Calculated properties

1. Pt7Sn in Fm-3m: PET-MAD-S 1.6 (machine-learned potential) polycrystalline longitudinal elastic wave velocity vl 3.902 km s⁻¹, polycrystalline transverse sound velocity 1.561 km s⁻¹, Debye temperature (elastic) 209.7 K
2. ordered LaSn0.75Ge0.25 in Cm: GGA-PBEsol polycrystalline longitudinal elastic wave velocity vl 4.006 km s⁻¹, polycrystalline transverse sound velocity 2.245 km s⁻¹, Debye temperature (elastic) 240.1 K
3. TaNbPd6 in P-6m2: GGA-PBEsol polycrystalline longitudinal elastic wave velocity vl 5.328 km s⁻¹, polycrystalline transverse sound velocity 2.755 km s⁻¹, Debye temperature (elastic) 372.5 K
4. Cs2KAl3Bi3H3 in R3: GGA-PBEsol polycrystalline longitudinal elastic wave velocity vl 2.952 km s⁻¹, polycrystalline transverse sound velocity 1.711 km s⁻¹, Debye temperature (elastic) 185.7 K
5. Sc3SiC in Pm-3m: SevenNet-l3i5 (machine-learned potential) polycrystalline longitudinal elastic wave velocity vl 7.688 km s⁻¹, polycrystalline transverse sound velocity 4.329 km s⁻¹, Debye temperature (elastic) 551.9 K
6. CdCoO2 in P4/mmm: vdW-DF2 polycrystalline longitudinal elastic wave velocity vl 5.024 km s⁻¹, polycrystalline transverse sound velocity 2.290 km s⁻¹, Debye temperature (elastic) 329.3 K
7. Pd6BC in P312: GGA-PBEsol polycrystalline longitudinal elastic wave velocity vl 5.179 km s⁻¹, polycrystalline transverse sound velocity 2.347 km s⁻¹, Debye temperature (elastic) 336.2 K
8. HfRuIrAl in F-43m: GGA-PBEsol polycrystalline longitudinal elastic wave velocity vl 5.392 km s⁻¹, polycrystalline transverse sound velocity 3.010 km s⁻¹, Debye temperature (elastic) 404.4 K
9. MnRhPtAu in Pmmm: GGA-PBEsol polycrystalline longitudinal elastic wave velocity vl 4.579 km s⁻¹, polycrystalline transverse sound velocity 2.340 km s⁻¹, Debye temperature (elastic) 319.3 K
10. ordered ScPt2Zn0.5Cd0.5 in Cmmm: HSE polycrystalline longitudinal elastic wave velocity vl 4.454 km s⁻¹, polycrystalline transverse sound velocity 2.384 km s⁻¹, Debye temperature (elastic) 312.3 K
11. Hf3NiIr2Cu3Al3 in Imm2: GGA-PBEsol polycrystalline longitudinal elastic wave velocity vl 4.448 km s⁻¹, polycrystalline transverse sound velocity 1.889 km s⁻¹, Debye temperature (elastic) 259.5 K
12. ordered Cd0.2Mg0.4Zn0.4S0.2Te0.8 in Cm: GGA-PBEsol polycrystalline longitudinal elastic wave velocity vl 3.772 km s⁻¹, polycrystalline transverse sound velocity 1.879 km s⁻¹, Debye temperature (elastic) 204.1 K
13. CaAgSb in F-43m: GGA-PBEsol polycrystalline longitudinal elastic wave velocity vl 4.013 km s⁻¹, polycrystalline transverse sound velocity 2.198 km s⁻¹, Debye temperature (elastic) 248.6 K
14. In2Ga2N3As in Pm: GGA-PBEsol polycrystalline longitudinal elastic wave velocity vl 5.255 km s⁻¹, polycrystalline transverse sound velocity 2.675 km s⁻¹, Debye temperature (elastic) 356.0 K
15. Pt3Pd3Ag3InGa2 in Cmm2: r²SCAN polycrystalline longitudinal elastic wave velocity vl 4.068 km s⁻¹, polycrystalline transverse sound velocity 1.880 km s⁻¹, Debye temperature (elastic) 251.2 K
16. RaBaSrSe3 in C2/m: GGA-PBEsol (remark: doubtful: it relaxed to a cell whose proportions differ from the given one's by over 8%) polycrystalline longitudinal elastic wave velocity vl 3.584 km s⁻¹, polycrystalline transverse sound velocity 2.046 km s⁻¹, Debye temperature (elastic) 208.2 K